| formula | symmetry | case | theory | γ_avg [J/m²] | average of the principal surface stresses (mean of both faces, tension positive) [N/m] |
|---|---|---|---|---|---|
| SeS | P1 | (01-1) facet, outermost layer S, subsurface a half-occupied layer of Se and SeS and, on the other side, outermost layer S, subsurface a half-occupied layer of Se and Se | r²SCAN+rVV10 | 0.21 | 0.1 |